Simulation summary

Be₃MgS₂Te₂ (R3m, no. 160) was studied in hybrid DFT (HSE06), where its electron effective mass equals 0.38 m_e.
Ca4HfN4 (P-1) was studied in DFT (r2SCAN), where its electron effective mass equals 0.45 m_e.
Cl₆K₂NaTl (P2₁/c, no. 14) was studied in r2SCAN+rVV10, where its electron effective mass equals 1.10 m_e.
Within revTPSS, F₆SbTl (R3̄, no. 148) is found to have an electron effective mass of 1.03 m_e.
Within r2SCAN+rVV10, CaBr₂·4H₂O (P1̄, no. 2) is found to have an electron effective mass of 0.39 m_e.
Within DFT (PBEsol), K₂RbSe₄Ta (I4̄2m, no. 121) is found to have an electron effective mass of 1.00 m_e.
Within DFT (r2SCAN), Ca5BC4Cl3 (Cmcm) is found to have an electron effective mass of 0.83 m_e.
Within r2SCAN+rVV10, Cl₆IrRb (R3̄m, no. 166) is found to have an electron effective mass of 6.60 m_e.
Within DFT (r2SCAN), Sr2CaV2O8 (R-3m) is found to have an electron effective mass of 2.60 m_e.
MgPb3Sn2S6 (P3m1) (on the lattice of MgPb3Sn2Se6) was studied in DFT (PBEsol) (remark: doubtful: the gap is so narrow that the bands may be inverted), where its electron effective mass equals 0.25 m_e.
As₂CaCdRb₂ (P4̄m2, no. 115) was studied in DFT (PBEsol), where its electron effective mass equals 0.11 m_e.
Ga₂SeTe₂ (Imm2, no. 44) (+1.5% uniaxial deformation along [100]) was studied in GLLB-SC, where its electron effective mass equals 0.16 m_e.
Within MS1, Li3NbO4 (I-42m) is found to have an electron effective mass of 2.85 m_e.
AgAlCdF₆ (P3̄1c, no. 163) was studied in DFT (r2SCAN), where its electron effective mass equals 0.54 m_e.
Within DFT (r2SCAN), CsNpO₆Pu (C2/m, no. 12) is found to have an electron effective mass of 3.10 m_e.
C₁₀H₁₅Cl (P1̄, no. 2) was studied in r2SCAN+rVV10, where its electron effective mass equals 0.96 m_e.